YZn3Ru2 (Cmmm) by PBEsol+DMFT -> electronic heat capacity coefficient γ 11.178 mJ/(mol K²)
Ru<sub>2</sub>Co<sub>3</sub>Ni<sub>2</sub> (R3m, rhombohedral) by PBEsol+DMFT (remark: not the ground state) -> electronic heat capacity coefficient γ 61.593 mJ/(mol K²)
B19 MoIr by PBEsol+DMFT -> electronic heat capacity coefficient γ 3.460 mJ/(mol K²)
MoMn<sub>2</sub>Pt (P4/mmm, tetragonal), on the lattice of CrMn2Pt by PBEsol+DMFT -> electronic heat capacity coefficient γ 24.236 mJ/(mol K²)
Pt<sub>7</sub>Ni (Fm-3m, cubic), -2% uniaxial strain along [111] by PBEsol+DMFT -> electronic heat capacity coefficient γ 33.904 mJ/(mol K²)
RuCo<sub>6</sub>Ag<sub>3</sub> (P3m1, trigonal), +1.2% uniaxial strain along [1-100] by PBEsol+DMFT -> electronic heat capacity coefficient γ 127.1 mJ/(mol K²)
ScPd2In2 (P-3m1), (0001) surface, 10.9 Å film by PBEsol+DMFT -> electronic heat capacity coefficient γ 3.625 mJ/(mol K²)
VW2TiSi8 (P4/mmm) by PBEsol+DMFT -> electronic heat capacity coefficient γ 8.92 mJ/(mol K²)
Mn<sub>7</sub>Os (I4/mmm, tetragonal) by PBEsol+DMFT -> electronic heat capacity coefficient γ 57.864 mJ/(mol K²)
Ba3RuO5 (Immm) by PBEsol+DMFT -> electronic heat capacity coefficient γ 63.414 mJ/(mol K²)
Co<sub>7</sub>Sn (Fm-3m, cubic), +0.8% uniaxial strain along [110] by PBEsol+DMFT -> electronic heat capacity coefficient γ 80.80 mJ/(mol K²)
CoNi3 (R-3m), (10-10) surface, 4.2 Å film by PBEsol+DMFT -> electronic heat capacity coefficient γ 121.00 mJ/(mol K²)
ZrTi<sub>2</sub>N<sub>3</sub> (I4/mmm, tetragonal) by PBEsol+DMFT -> electronic heat capacity coefficient γ 6.582 mJ/(mol K²)
Zr2MnFeIr2Al2 (P-4m2) by PBEsol+DMFT -> electronic heat capacity coefficient γ 39.952 mJ/(mol K²)
Mo<sub>3</sub>FeAl<sub>2</sub>C<sub>2</sub> (Cm, monoclinic) by PBEsol+DMFT -> electronic heat capacity coefficient γ 11.920 mJ/(mol K²)
Ti<sub>4</sub>CrC<sub>2</sub>N<sub>3</sub> (I4mm, tetragonal) by PBEsol+DMFT (remark: not the ground state) -> electronic heat capacity coefficient γ 23.24 mJ/(mol K²)
TiRe<sub>3</sub>Pd<sub>10</sub>Cu<sub>2</sub> (Pmmm, orthorhombic) by PBEsol+DMFT -> electronic heat capacity coefficient γ 66.66 mJ/(mol K²)
MnFeS2 (P-4m2) by PBEsol+DMFT -> electronic heat capacity coefficient γ 42.84 mJ/(mol K²)
Co<sub>2</sub>CrTe<sub>4</sub> (P-42m, tetragonal) by PBEsol+DMFT (remark: not the ground state) -> electronic heat capacity coefficient γ 52.934 mJ/(mol K²)
Cu<sub>2</sub>V<sub>2</sub>Se<sub>3</sub>S<sub>3</sub> (Pm, monoclinic) by PBEsol+DMFT -> electronic heat capacity coefficient γ 17.20 mJ/(mol K²)
V<sub>6</sub>C<sub>3</sub>N (R3, rhombohedral) by PBEsol+DMFT -> electronic heat capacity coefficient γ 24.33 mJ/(mol K²)
VW (Cmmm, orthorhombic) by PBEsol+DMFT -> electronic heat capacity coefficient γ 5.288 mJ/(mol K²)
BaNiPb<sub>3</sub> (I4mm, tetragonal), on the lattice of BaPdPb3 by PBEsol+DMFT -> electronic heat capacity coefficient γ 5.150 mJ/(mol K²)
Ti<sub>2</sub>FeCoSb<sub>2</sub> (R3m, rhombohedral), (11-20) facet, 8.2 Å film by PBEsol+DMFT -> electronic heat capacity coefficient γ 38.808 mJ/(mol K²)